Simulation summary

At the DFT-r2SCAN level, kotulskite (PdTe) (space group P63/mmc) (-1.2% uniaxial strain along [0001]) shows an average DOS within approximately ±0.2 eV of the Fermi level of 0.486 states/eV per atom, a mean Fermi velocity ⟨vF⟩ of 6.020 10⁵ m/s, a direction-averaged Drude plasma frequency of 5.813 eV, an unscreened plasma energy in the basal plane of 5.280 eV, a Drude plasma energy ħω_p along the c axis of 6.754 eV and a direction-averaged ρλ of 9.755 10⁻¹⁶ Ω m².
According to DFT-r2SCAN, tetragonal AlMo₂Nb (space group No. 123) has an average DOS within approximately ±0.2 eV of the Fermi level of 0.710 states/eV per atom and a mean Fermi velocity ⟨vF⟩ of 3.934 10⁵ m/s.
According to WC, tetragonal MoTa (space group No. 129) has an average DOS within approximately ±0.2 eV of the Fermi level of 0.598 states/eV per atom and a mean Fermi velocity ⟨vF⟩ of 7.170 10⁵ m/s.
According to DFT-PBE, rhombohedral Al₂AsP (space group No. 166) has an average DOS within approximately ±0.2 eV of the Fermi level of 0.319 states/eV per atom, a mean Fermi velocity ⟨vF⟩ of 7.212 10⁵ m/s, a VRH shear modulus G of 50.63 GPa, an E_Hill of 128.1 GPa, an elastic modulus C11 of 156.0 GPa and an elastic modulus C12 of 57.19 GPa.
At the DFT-PBE level, Na (space group Im-3m) shows an average DOS within approximately ±0.2 eV of the Fermi level of 0.462 states/eV per atom, a mean Fermi velocity ⟨vF⟩ of 10.69 10⁵ m/s, a direction-averaged Drude plasma frequency of 5.986 eV and a direction-averaged ρλ of 14.16 10⁻¹⁶ Ω m². In the lab, it shows a plasma energy of 5.71 eV (bcc, optical).
At the DFT-r2SCAN level, Pd2GeSi (space group P4/mmm) shows an average DOS within approximately ±0.2 eV of the Fermi level of 0.421 states/eV per atom, a mean Fermi velocity ⟨vF⟩ of 7.300 10⁵ m/s, an elastic modulus C11 of 176.9 GPa, an elastic modulus C12 of 105.7 GPa, an elastic modulus C13 of 102.2 GPa and an elastic modulus C33 of 116.1 GPa.
At the DFT-PBE level, InPd2Sb (space group P-6m2) (on the lattice of InCu2Sb) shows an average DOS within approximately ±0.2 eV of the Fermi level of 0.433 states/eV per atom and a mean Fermi velocity ⟨vF⟩ of 8.630 10⁵ m/s.
According to DFT (LDA), Pd2CoNiGe2 (space group P-6m2) has an average DOS within approximately ±0.2 eV of the Fermi level of 0.594 states/eV per atom.
At the DFT-PBEsol level, orthorhombic OsB₂ (+2.4% isotropic strain within the (010) plane) shows an average DOS within approximately ±0.2 eV of the Fermi level of 0.225 states/eV per atom, a direction-averaged Drude plasma frequency of 4.515 eV, a direction-averaged ρλ of 14.67 10⁻¹⁶ Ω m², a ΔE vs. the undeformed cell of 21.11 meV/atom and a direction-averaged in-plane stress σip (positive for tension) of 14.90 GPa.
According to DFT-PBE, cubic Mn₃Si (space group No. 225) (remark: doubtful) has an average DOS within approximately ±0.2 eV of the Fermi level of 0.732 states/eV per atom, a mean Fermi velocity ⟨vF⟩ of 1.921 10⁵ m/s, a spin polarization near the Fermi level of 90.61 % and a maximum spin magnetic moment on a single atom of 2.523 Bohr magnetons. When Mn3Si (Fm-3m) is measured, the ordered moment is 1.72 μB (DO3, for Mn, B site).
According to DFT-PBE, a thin (001)-oriented layer of HfC (thickness ~12 Å, Nb replacing the outermost Hf atoms) has an average DOS within approximately ±0.2 eV of the Fermi level of 0.168 states/eV per atom.
According to DFT-PBE, tetragonal SnCd₂SSe₂ (space group No. 107) (remark: doubtful) has an average DOS within approximately ±0.2 eV of the Fermi level of 0.146 states/eV per atom.